DFT results

DFT-r2SCAN predicts that BaSr2MoN4 (space group Pmn21) (remark: signs depend on the cell's orientation) has an electronic contribution to the Pockels coefficient r33 of 2.20 pm/V, an electronic contribution to the Pockels coefficient r23 of -1.51 pm/V, an electronic contribution to the Pockels coefficient r13 of -1.30 pm/V, an electronic contribution to the Pockels coefficient r51 of -1.32 pm/V and an electronic contribution to the Pockels coefficient r42 of -1.47 pm/V.

optB88-vdW gives MgZr2Pt4Zn (space group #166) (remark: doubtful: it includes the strain energy of another functional's geometry) a ΔE_f of -0.98 eV/atom.

DFT-r2SCAN gives Sr3In(BO3)3 (space group #148) (at T = 600 K) a 50% quantile of the κ_L-weighted phonon frequency distribution of 52 cm⁻¹ and a 90% quantile of the κ_L-weighted phonon frequency distribution of 172 cm⁻¹.

DFT-r2SCAN predicts that LaHfTaN3 (space group P21/m) has a mean imaginary part of the interband dielectric function from 800 to 2500 nm of 18.

r²SCAN+rVV10 predicts that the 237Np Mössbauer spectrum of K3NpSb2Te6 (space group C2/m) has a δ_IS (Np, rel. to NpAl2) of 23 mm/s.

BEEF-vdW predicts that chalcopyrite AgTlSe2 (space group #122) has a frequency of the lowest Γ-point optical mode (negative values denote imaginary frequencies) of 21.27 cm⁻¹.

DFT-r2SCAN gives ScHf2N (space group #71) a ΔE_f of -0.97 eV/atom.

DFT-r2SCAN gives La3Pd2Ga9 (space group #71) a mean imaginary part of the interband dielectric function from 800 to 2500 nm of 42.

DFT-r2SCAN predicts that RbCr5S8 (space group #12) (at T = 600 K) has a 50% quantile of the κ_L-weighted phonon frequency distribution of 102 cm⁻¹ and a 90% quantile of the κ_L-weighted phonon frequency distribution of 203 cm⁻¹.

r²SCAN + spin-orbit coupling gives p-type carriers in silver orthoborate (space group #167) (remark: The undoped crystal's own electrons and holes change the coefficient by 10 μV/K or more up to 10¹⁸ per cm³ at 900 K, and the second set's often at heavier doping and lower temperature too. Those values hang on the gap, and on giving electrons and holes the same relaxation time. r2SCAN usually makes a gap too narrow. HSE06 gives these bands a gap of 2.20 eV) a thermoelectric power at 900 K and a carrier density of 1e+18 cm⁻³ of 378 μV K⁻¹, a thermoelectric power at 900 K and a carrier density of 1e+19 cm⁻³ of 606 μV K⁻¹, a thermoelectric power at 900 K and a carrier density of 1e+20 cm⁻³ of 414 μV K⁻¹ and a thermoelectric power at 900 K and a carrier density of 1e+21 cm⁻³ of 217 μV K⁻¹.

DFT-HSE06 gives CaMg3(CO3)4 (space group #148) a computed E_gap of 7.10 eV.

DFT-r2SCAN gives orthorhombic dicalcium silicide an effective mass of electrons along the crystallographic b axis of 0.14 m_0, a m_e* along a of 0.65 m_0 and an electron effective mass m_e* along the c direction of 0.73 m_0.

r²SCAN+rVV10 gives LaMg2 (111) (Fd-3m)/Ti (0001) (P63/mmc) a work of separation of 2.65 J m⁻², a minimum distance across the interface d_min of 2.73 Å and a Φ(film) − Φ(substrate) of -1.57 eV.

r²SCAN with HSE06 band edges predicts that Li on the Zn site in BaLa2ZnO5 (space group #140) has a (+/0) defect level above the top of the valence band of 0.55 eV, a (+/0) defect level below the bottom of the conduction band of 4.11 eV, a (0/-) defect level above the top of the valence band of 0.66 eV and a (0/-) defect level below the bottom of the conduction band of 3.99 eV.

DFT-HSE06 gives CoCr2SnO6 (space group #146) a frequency of the lowest Γ-point optical mode (negative values denote imaginary frequencies) of 166.6 cm⁻¹.

DFT-r2SCAN gives Sr3Al8 (space group #71) an ε_2 at 3 eV excluding the intraband (Drude) term of 15 and an ε_2 at 5 eV excluding the intraband (Drude) term of 4.0.